First-principles data

## La3AgAl3Ge2 (P31m), neutral Ge interstitial, 27-atom cell
N12 results
density of states within about 0.4 eV of the Fermi level: 0.493 states/eV per atom

## Ca2AgAl7 (P4mm)
DFT-PBEsol results
density of states within about 0.4 eV of the Fermi level: 0.263 states/eV per atom

## CaMgNiGe2 (I-4m2), Zr substituting for Ca, 1 in 5
DFT-r2SCAN results
density of states within about 0.4 eV of the Fermi level: 0.324 states/eV per atom

## Au6Cu3Ga2 (P-1), neutral antisite gold on the gallium sublattice (Au_Ga), 33-atom cell
DFT (LDA) results
density of states within about 0.4 eV of the Fermi level: 0.281 states/eV per atom

## MgMnPt2 (P4/mmm), molybdenum on the manganese site (Mo_Mn), 1 in 8
DFT-PBEsol results
remark: not the ground state
density of states within about 0.4 eV of the Fermi level: 0.463 states/eV per atom
spin polarisation near the Fermi level: 4.30 %
net spin moment of the cell: 32.16 μB
largest spin moment on one atom: 3.959 μB

## BaAgIn6 (P4/mmm)
DFT-HSE06 results
density of states within about 0.4 eV of the Fermi level: 0.292 states/eV per atom

## AgInSe2 (R-3m)
TM results
density of states within about 0.4 eV of the Fermi level: 0.310 states/eV per atom

## Ni7LiCu4 (Pmm2)
rVV10 results
density of states within about 0.4 eV of the Fermi level: 1.130 states/eV per atom
spin polarisation near the Fermi level: -31.88 %
largest spin moment on one atom: 0.404 μB

## Ca2CuZn4Ge3 (C222), silicon on the germanium site (Si_Ge) (4-fold site), 1 in 9
DFT-r2SCAN results
density of states within about 0.4 eV of the Fermi level: 0.248 states/eV per atom

## TiNiC (P-62m), neutral Ni vacancy, 27-atom cell
HLE17 results
remark: doubtful: the average over energy may be far from the value at the Fermi level itself, and can even change the other way
density of states within about 0.4 eV of the Fermi level: 0.468 states/eV per atom

## La2RuN3 (Immm), neutral nitrogen monovacancy (V_N) (next to 2 Ru), 30-atom cell
DFT-HSE06 results
density of states within about 0.4 eV of the Fermi level: 0.368 states/eV per atom

## Ni2AuSn (I4/mmm), arsenic on the tin site (As_Sn), 1 in 8
DFT-PBEsol results
density of states within about 0.4 eV of the Fermi level: 0.593 states/eV per atom

## SrZnSn2 (P2_1/m)
DFT (LDA) results
density of states within about 0.4 eV of the Fermi level: 0.256 states/eV per atom

## MoWN2 (P-6m2), at 5 GPa
r2SCAN-L results
density of states within about 0.4 eV of the Fermi level: 0.568 states/eV per atom

## Ag4Cu8O15F (P1)
mBEEF results
density of states within about 0.4 eV of the Fermi level: 0.406 states/eV per atom

## Sc4IrNi2 (R-3m), neutral hydrogen interstitial defect (H_i), 28-atom cell
r2SCAN+SOC results
density of states within about 0.4 eV of the Fermi level: 0.518 states/eV per atom